Calculated properties

We ran r2SCAN+rVV10 on a-In0.46Ge0.22Sn0.19Zn0.13Ox (remark: a learned potential made the glass) and found that its mass density (ρ) is 6.27 g/cm^3.